Within r2SCAN+rVV10, TaWIr10 in C2/m, monoclinic is found to have a cell volume V of 345.9 Å³ and a number of atoms in the cell of 24.
GeIn2S4 in C2/m, monoclinic was studied in r2SCAN, where its cell volume V (Z = 2) equals 312.7 Å³.
Tl3ZrSnSe4I in P21, monoclinic was studied in r2SCAN+rVV10, where its cell volume V (40 atoms) equals 1221 Å³.
Within HSE06, Pb7Bi2 in P-31m, trigonal is found to have a cell volume V (Z = 1) of 280.2 Å³.
Within HSE06+D3, C4H9NO2Te in P-1 is found to have a cell volume V (34 atoms) of 333.5 Å³ and a volume per atom of 9.808 Å³.
Within PBEsol, cubic BaF2 in Fm-3m is found to have a cell volume V of 234.1 Å³ and a number of formula units Z of 4.
Hf6C5 in C2/m, monoclinic was studied in r2SCAN, where its cell volume V equals 300.1 Å³ and its number of atoms in the cell equals 22.
antiperovskite Co3SnC in Pm-3m, cubic was studied in PBE, where its cell volume V (Z = 1) equals 56.74 Å³.
Within PBEsol+SOC, Zr2SnB in R-3m, rhombohedral is found to have a cell volume V (hexagonal axes) of 226.2 Å³, a number of atoms in the cell of 12 and a volume per atom of 18.85 Å³.
ordered LaIn2.5Ga0.5 in Amm2, orthorhombic was studied in r2SCAN, where its cell volume V equals 420.6 Å³ and its number of atoms in the cell equals 16.
ordered ScTe0.5Se0.5 in R3m, rhombohedral was studied in r2SCAN, where its cell volume V (hexagonal axes, 12 atoms) equals 272.0 Å³.
CdHfN2 in R-3m, rhombohedral was studied in LDA, where its cell volume V (hexagonal axes) equals 146.4 Å³ and its number of atoms in the cell equals 12.
ytterbium niobate in Cmmm, orthorhombic was studied in MACE-MPA-0 (machine-learned potential), where its cell volume V equals 167.7 Å³ and its number of formula units Z equals 2.
MgCu2 in I4/mmm was studied in PBE, where its cell volume V (Z = 2) equals 86.50 Å³.
In7BAs8S32 in P-4, tetragonal was studied in r2SCAN+rVV10, where its cell volume V (48 atoms) equals 1187 Å³ and its volume per atom equals 24.73 Å³.
Within PBEsol, Ti2TaVO8 in Cmm2, orthorhombic is found to have a cell volume V of 252.9 Å³ and a number of atoms in the cell of 24.